DFT results

r2SCAN+rVV10 predicts that NbMoSeTe3 (P3m1) has a lattice constant a of 3.563 Å, a lattice constant c of 13.86 Å, a density of 7.093 g/cm³, a mean distance to the nearest neighbour of 2.697 Å, a shortest distance from Nb to its first shell of neighbours of 2.600 Å and a longest distance from Nb to its first shell of neighbours of 2.809 Å.
PBEsol gives AlGa$_2$Sb$_2$P (#44) a bulk modulus of 62 GPa.
r2SCAN+U gives BaCr$_2$P$_4$O$_{14}$ (#2) a highest phonon frequency of 1287 cm-1, a highest longitudinal phonon frequency at gamma of 1283 cm-1, a mean phonon frequency of 514 cm-1, a Debye temperature of the mean phonon frequency of 987 K, a widest phonon gap of 136 cm-1 and a zero point energy of 95.6 meV/atom.
r2SCAN+U predicts that NiLi$_2$O$_3$ (#12) has an electron density of states mass of 3.1 m_e, an effective density of conduction states at 300 K of 1.4e+20 per cm³, a distance to the next conduction band of 0.06 eV, a hole mass of 2.6 m_e, a hole density of states mass of 4.2 m_e and an effective density of valence states at 300 K of 2.2e+20 per cm³.
r²SCAN predicts that Ag2IrF6 (C2/m) has a hole mass (at 4° from [101]) of 1.9 m_e, a hole mass (along b) of 2.4 m_e and a hole mass (at 6° from [10−1]) of 8.0 m_e.
r²SCAN predicts that Zn$_2$Co$_2$Ge (#164) has a volume of 13.5 Å³/atom.
r2SCAN with HSE06 band edges gives a substitutional antimony impurity at the tin site (SbSn) in Sn$_2$Ba$_3$ (#96) (under the most favorable growth conditions for the defect) (remark: further charges may be stable) a formation energy with Fermi level in mid gap of 0.53 eV.
r2SCAN+rVV10 predicts that InBa$_3$Sb$_3$ (#64) has a nearest neighbours (In–Sb) of 2.85 Å, a nearest neighbours (Ba–In) of 3.45 Å and a nearest neighbours (Ba–Sb) of 3.52 Å.
PET-OMat-S (machine-learned potential) predicts that Ag$_4$SrSb$_2$ (#166) (+2% [11-20] uniaxial strain) has a lowest optical phonon at the zone centre (negative if imaginary) of 38.13 cm⁻¹.
r²SCAN predicts that TlAgS (010) (#62) (film 6.5 angstroms in thickness) has a surface energy of 0.34 J/m2.
HSE06 predicts that CdCuAgSiS$_4$ (112) (#82) (outermost layer S, subsurface AgCuCdSi, from the bulk band edges) has a surface ionization energy of 7.22 eV.
r²SCAN gives Ru$_8$Zn$_2$Bi$_6$O$_{27}$ (#5) a nearest neighbours (Ru–O) of 1.93 Å, a nearest neighbours (Zn–O) of 1.99 Å and a nearest neighbours (Bi–O) of 2.12 Å.
PBEsol gives Al$_2$Cu$_3$Ti$_3$Ni$_2$ (#6) (remark: doubtful: it relaxed to a cell whose proportions differ from the given one's by over 8%) a volume of 13.2 Å³/atom.
r²SCAN predicts that Mo$_2$AmNaO$_8$ (#82) has an electron density of states mass of 14 m_e, an effective density of conduction states at 300 K of 1.3e+21 per cm³, a distance to the next conduction band of its spin of 1.16 eV, a distance to the conduction bottom of the other spin of 1.30 eV, a hole mass of 34 m_e and a hole density of states mass of 23 m_e.
r²SCAN predicts that stannite-type SnZnAg$_2$S$_4$ has a mean electronic permittivity of 6.90.
HSE06 gives a substitutional silicon impurity at the oxygen site (SiO) in cubic Dy$_2$O$_3$ a zero phonon line (hole capture at charge +3) of 3.30 eV, a relaxation energy (hole capture at charge +3) of 0.94 eV, a mean phonon energy (hole capture at charge +3) of 51 meV, a lower bound on the Huang Rhys factor (hole capture at charge +3) of 18.3, a classical barrier to nonradiative capture (hole capture at charge +3) of 1.49 eV and an emission peak if radiative (hole capture at charge +3) of 2.36 eV.
r²SCAN gives Zn$_3$Mg$_3$As$_4$ (#8) a bulk modulus of 57 GPa.
r²SCAN gives clathrate-I Sr$_4$Si$_{23}$ an electrons per atom (filled shells, Si 3p) of 3.0 and a band centre from the Fermi level (filled shells, Si 3p) of -4.62 eV.
r²SCAN gives Au5Zn3 (P4/mmm) a states at the Fermi level per eV per atom of its element (Au 5d) of 0.057 and a states at the Fermi level per eV per atom of its element (Zn 3d) of 0.006.
PBEsol gives WTa$_2$S$_6$ (0001) (#193) a surface energy of 0.04 J/m2.
r²SCAN gives Hf$_{18}$Al$_3$Ca$_2$N$_{23}$ (#160) (wavelength: 800, thickness: 10) a redness a* of -6, a yellowness b* of 18, a chroma C* of 19, a share of sunlight that a flat surface absorbs of 15 %, a transmittance of daylight through a film 10 nm thick of 75 % and a width of the hyperbolic range of photon energy of 0.01 eV.
HSE06 + SOC predicts that hole-type charge carriers in Ga$_3$Ir (#136) has a highest power factor over relaxation time (300 K) of 19 ×10¹⁰ W/(m K² s), a highest power factor over relaxation time (600 K) of 40 ×10¹⁰ W/(m K² s) and a highest power factor over relaxation time (900 K) of 44 ×10¹⁰ W/(m K² s).
r²SCAN predicts that Sr2Pd6GeSb (C2/m) has a volume of 21.8 Å³/atom.
r²SCAN gives LaNi4Au (F-43m) a states at Fermi level with spin-orbit coupling of 0.81 per eV per atom.